DFT results

Compound, Symmetry, Theory, Volume of the conventional unit cell [Å³], Number of atoms in the cell
Co2Ir, I4/mmm, CHGNet 0.3.0 (machine-learned potential), 72.01, 6